We ran r²SCAN on Nb₂Pt₂InAl (space group #6) and found that its average QTAIM atomic volume of Nb is 15.3 Å3, its average QTAIM atomic volume of Pt is 29.1 Å3, its average QTAIM atomic volume of In is 19.2 Å3 and its average QTAIM atomic volume of Al is 7.8 Å3.

When BaRu₂Xe₅F₂₂ (space group #69) is calculated with r²SCAN, the average QTAIM atomic volume of Ba is 23.0 Å3, the average QTAIM atomic volume of Ru is 9.3 Å3, the average QTAIM atomic volume of Xe is 33.7 Å3 and the average QTAIM atomic volume of F is 15.6 Å3.

When Fe₁₄GaAl (space group #65) is calculated with r²SCAN, the average QTAIM atomic volume of Fe is 12.2 Å3, the average QTAIM atomic volume of Ga is 13.2 Å3 and the average QTAIM atomic volume of Al is 7.6 Å3.

When CuMoO₄ (cupric molybdate) (space group #63) is calculated with r2SCAN+U, the average QTAIM atomic volume of Cu is 9.1 Å3, the average QTAIM atomic volume of Mo is 10.9 Å3 and the average QTAIM atomic volume of O is 14.2 Å3.

We ran r²SCAN on ZrAlSi (space group Cmcm) and found that its average QTAIM atomic volume of Zr is 15.1 Å3, its average QTAIM atomic volume of Al is 10.5 Å3 and its average QTAIM atomic volume of Si is 25.1 Å3.

We ran r²SCAN on Sc₃GeSe₂ (space group #71) and found that its average QTAIM atomic volume of Sc is 11.4 Å3, its average QTAIM atomic volume of Ge is 30.7 Å3 and its average QTAIM atomic volume of Se is 29.4 Å3.

When La₄Zn₃In (space group #166) is calculated with r²SCAN, the average QTAIM atomic volume of La is 26.0 Å3, the average QTAIM atomic volume of Zn is 27.4 Å3 and the average QTAIM atomic volume of In is 35.0 Å3.

We ran r²SCAN on Mn₂FeRuN₄ (space group #1) and found that its average QTAIM atomic volume of Mn is 9.4 Å3, its average QTAIM atomic volume of Fe is 9.5 Å3, its average QTAIM atomic volume of Ru is 13.7 Å3 and its average QTAIM atomic volume of N is 11.3 Å3.